Simulation summary

* orthorhombic OsRe4WC3 [Cmc21]: r2SCAN meta-GGA V/N 11.6 Å³ per atom